First-principles data

rhombohedral CuFeF6 (R-3, No. 148)
functional: r2SCAN+U
single-crystal elastic constant C15: -0.6 GPa

hexagonal SrCaP2 (P-62m, No. 189)
functional: r2SCAN and r2SCAN+rVV10
optical dielectric constant: 6.88
ionic part of the relative permittivity: 4.36
n: 2.62
birefringence magnitude: 0.517
electronic zero-frequency reflectivity R(0): 0.201
electronic polarisability: 16.4 Å³ per formula unit

Mg2AlBiO6 (R3)
functional: vdW-DF2
theoretical lowest direct bandgap: 1.955 eV

(100)-oriented tetragonal Mn3Co4Ga surface (I4/mmm, No. 139)
functional: r²SCAN
surface energy: 2.22 J m⁻²

cubic cesium magnesium hexacyanoferrate(II) (Fm-3m, No. 225)
functional: r²SCAN
centre of the most intense infrared absorption band: 2127 cm-1
integrated intensity of the strongest infrared absorption band: 4272 km/mol
sum of IR intensities: 6274 km/mol
largest ωLO among the polar modes: 2149 cm-1

monoclinic CaAgSbTe3 (P21/m, No. 11), native tellurium interstitial
functional: r2SCAN+rVV10 with HSE06 band edges
no-phonon line energy for electron trapping by the defect in charge state +1: 0.67 eV
relaxation energy E_rel (electron capture, initial charge +1): 0.19 eV
average phonon energy ⟨ħω⟩ for electron trapping at a defect of charge +1: 15 meV
lower-bound estimate of the Huang–Rhys parameter S for electron trapping in charge state +1: 13.1
classical NMP barrier (e⁻ capture, initial charge state +1): 0.30 eV
PL peak position for radiative electron capture by the +1 charge state: 0.48 eV

LaSc2Ga2 (I4/mmm), (100) surface, 6.6 Å film
functional: rMS-RPBEl
theoretical electronic band gap: 0.00 eV

baddeleyite-type hafnium oxide, defect pair of a tantalum substitutional on hafnium and an interstitial hydrogen atom
functional: HSE
(2+/0) defect level above the top of the valence band: 3.65 eV
(2+/0) defect level below the bottom of the conduction band: 2.03 eV
(0/−) defect level above the top of the valence band: 4.98 eV
(0/−) defect level below the bottom of the conduction band: 0.71 eV
(−/2−) defect level above the top of the valence band: 5.50 eV
(−/2−) defect level below the bottom of the conduction band: 0.18 eV

FePtSi2 (Pmc21), double counting: fixed, bands: pbesol, kelvin: 600
functional: PBEsol+DMFT at 600 K with a fixed double counting
proportion of states on the magnetic ions at the poorer edge of the DMFT band gap, defined as 0 if the gap is absent or set by a broad band: 0.00 %

15R-silicon carbide (R3m, No. 160), holes
functional: HSE06 + spin-orbit coupling
maximum PF/τ at 300 K: 13 ×10¹⁰ W/(m K² s)
maximum PF/τ at 600 K: 33 ×10¹⁰ W/(m K² s)
maximum PF/τ at 900 K: 54 ×10¹⁰ W/(m K² s)

trigonal PbHgMnCl6 (P-31c, No. 163)
functional: r2SCAN+U+rVV10
Mn 3d-band center vs. VBM (occupied states): -2.78 eV
3p orbital population per Cl atom (occupied states): 5.6
Cl 3p-band center vs. VBM (occupied states): -2.23 eV

tetragonal VNi2Si2 (I4/mmm, No. 139)
functional: optB86b-vdW
total magnetic moment per atom: 0.19 μB per atom